Calculated properties

r2SCAN meta-GGA predicts that Ag4SeTe [#7] has a unit-cell volume (12 atoms) of 261.8 Å³.
MACE-MPA-0 (machine-learned potential) predicts that 4H-germanium has a conventional cell volume of 188.0 Å³ and a number of atoms in the cell of 8.
r²SCAN+rVV10 gives Ba2CdSe3 [#62] a conventional cell volume (Z = 4) of 745.0 Å³ and a volume per atom of 31.04 Å³.
DFT (PBE) gives Ni13Hg6Tl3 [#164] a unit cell volume (Z = 1) of 339.0 Å³ and a volume per atom of 15.41 Å³.
r2SCAN meta-GGA gives GaIrO4 [#109] a conventional cell volume (Z = 4) of 248.2 Å³.
DFT (PBEsol) gives luzonite AlGa3As4 [P-43m] a cell volume of 182.0 Å³ and a number of formula units Z of 1.
rev-vdW-DF2 gives MoReSe4 [P-6m2] a conventional cell volume of 121.7 Å³ and a number of formula units Z of 1.
DFT (PBEsol) gives Ge3Si3N8 [#5] a unit-cell volume of 291.8 Å³ and a number of formula units Z of 2.
DFT (PBE) predicts that calcite-type GaBO3 [R-3c] has a unit cell volume (hexagonal axes, 30 atoms) of 267.6 Å³.
HISS+SOC gives Ca4LaY3Zn4 [#8] a cell volume V of 714.4 Å³ and a number of formula units Z of 2.
r²SCAN+rVV10 predicts that RbPdScCl6 [P312] has a cell volume V (9 atoms) of 263.0 Å³.
r²SCAN+rVV10 predicts that Na3As [Fm-3m] has a unit cell volume (Z = 4) of 349.6 Å³.
vdW-DF-C09 gives Pb2TeSe [#26] a volume of the conventional unit cell of 253.5 Å³ and a number of formula units Z of 2.
r2SCAN meta-GGA predicts that Li3MnPtO6 [C2] has a volume of the unit cell of 211.2 Å³ and a number of formula units Z of 2.
revPBE gives TlIn2 [P6/mmm] a unit cell volume (Z = 1) of 89.99 Å³.
r2SCAN meta-GGA predicts that Pd5In [#10] has a cell volume of 93.53 Å³, a number of atoms in the cell of 6 and a volume per atom of 15.59 Å³.